Computed values

Calculations on As₂TeO₈ (space group C2/m, no. 12) with vdW-DF3-opt2 yield a cell volume V (22 atoms) of 265.1 Å³.
With mBEEF, we obtain for Mg₃LaHf₂ (space group P4/mmm, no. 123) a cell volume V (Z = 1) of 139.8 Å³.
With DFT-HSE06, we obtain for Cu₂HfS₃ (space group C2/m, no. 12) a cell volume V (Z = 4) of 461.0 Å³ and a volume per atom of 19.21 Å³.
With DFT-r2SCAN, we obtain for TiNiRh₂ (space group P4/mmm, no. 123) a cell volume V (Z = 1) of 52.56 Å³.
Calculations on SrCa₃Ge₂ (space group Pmc2₁, no. 26) with r²SCAN+rVV10 yield a cell volume V of 346.0 Å³, a number of formula units Z of 2 and a volume per atom of 28.83 Å³.
Calculations on BeCd₂HgSe₄ (space group Pm, no. 6) with DFT-PBE yield a cell volume V of 211.5 Å³ and a number of atoms in the cell of 8.
With MACE-MPA-0 (machine-learned potential), we obtain for Mn13Fe3 (space group Amm2) a cell volume V (32 atoms) of 353.9 Å³.
With DFT-PBEsol, we obtain for La₂PdGa₁₀ (space group I4/mmm, no. 139) a cell volume V of 496.7 Å³, a number of atoms in the cell of 26 and a volume per atom of 19.10 Å³.
With PET-OMat-S (machine-learned potential), we obtain for Co₈Fe₄AlSi₃ (space group Pm3̄m, no. 221) a cell volume V of 179.5 Å³ and a number of atoms in the cell of 16.
Calculations on Na₂AgAsI₆ (space group R3̄, no. 148) with DFT-r2SCAN yield a cell volume V (hexagonal axes) of 1051 Å³ and a number of atoms in the cell of 30.
With DFT-PBEsol, we obtain for MgCd2Hg2S5 (space group Imm2) a cell volume V of 490.0 Å³, a number of formula units Z of 2 and a volume per atom of 24.50 Å³.
Calculations on Li₂RhO₃ (space group C2/m, no. 12) with DFT-r2SCAN yield a cell volume V of 212.4 Å³ and a number of formula units Z of 4.
Calculations on CsSnIBr₂ (space group P4/mbm, no. 127) with r²SCAN+rVV10 yield a cell volume V (Z = 2) of 400.4 Å³ and a volume per atom of 40.04 Å³.
Calculations on TaNbCo2SiGe (space group I-4) with DFT-PBEsol yield a cell volume V of 352.9 Å³ and a number of atoms in the cell of 24.
With MACE-MPA-0 (machine-learned potential), we obtain for Pd3PtGe (space group Pm) a cell volume V of 81.57 Å³ and a number of formula units Z of 1.
With r²SCAN+rVV10, we obtain for BaCdAsI (space group R-3m) a cell volume V (hexagonal axes) of 839.0 Å³ and a number of atoms in the cell of 24.
With GFN1-xTB (tight binding), we obtain for GaP (space group Cmc2₁, no. 36) a cell volume V of 180.2 Å³, a number of atoms in the cell of 8 and a volume per atom of 22.53 Å³.
Calculations on 1T-PdSe₂ with rev-vdW-DF2 yield a cell volume V (3 atoms) of 61.46 Å³.
With DFT-r2SCAN, we obtain for Sr₄Al₅Ga (space group Amm2, no. 38) a cell volume V of 600.5 Å³ and a number of formula units Z of 2.
With DFT-r2SCAN, we obtain for Ta5NbSb2 (space group P-4m2) a cell volume V of 146.8 Å³ and a number of formula units Z of 1.
With r²SCAN+U, we obtain for InVO₃ (space group P6₃mc, no. 186) a cell volume V (Z = 2) of 118.7 Å³.
Calculations on AgCuSO4 (space group I-4) with DFT-r2SCAN yield a cell volume V (Z = 2) of 185.7 Å³ and a volume per atom of 13.27 Å³.
With DFT-r2SCAN, we obtain for AgAuF4 (space group I4/mcm) a cell volume V of 353.0 Å³, a number of atoms in the cell of 24 and a volume per atom of 14.71 Å³.
With DFT-r2SCAN, we obtain for AuSbTe (space group P3m1, no. 156) a cell volume V of 76.98 Å³ and a number of atoms in the cell of 3.